AgZn2InS4 (silver zinc indium sulfide) in No. 121
functional: r2SCAN, harmonic
ratio of the frequencies just above and just below the lowest phonon gap in r2SCAN (1 for a gapless spectrum): 1.38
zero-point energy (ZPE) calculated with r2SCAN: 35.6 meV atom⁻¹
r²SCAN-calculated S_vib at 298 K: 266.4 J/(mol K)

Sc8As4S3 in No. 12
functional: r2SCAN, harmonic
ratio of the frequencies just above and just below the lowest phonon gap in r2SCAN (1 for a gapless spectrum): 1
zero-point energy (ZPE) calculated with r2SCAN: 37.6 meV atom⁻¹
r²SCAN-calculated S_vib at 298 K: 424 J/(mol K)

Ga3O4 in C2/m
functional: r2SCAN, harmonic
ratio of the frequencies just above and just below the lowest phonon gap in r2SCAN (1 for a gapless spectrum): 1
zero-point energy (ZPE) calculated with r2SCAN: 70.4 meV atom⁻¹
r²SCAN-calculated S_vib at 298 K: 128.1 J/(mol K)

CdGa2GeAs4 in No. 121
functional: r2SCAN+rVV10, harmonic
ratio of the frequencies just above and just below the lowest phonon gap in r2SCAN (1 for a gapless spectrum): 1
zero-point energy (ZPE) calculated with r2SCAN: 31.8 meV atom⁻¹
r²SCAN-calculated S_vib at 298 K: 274.4 J/(mol K)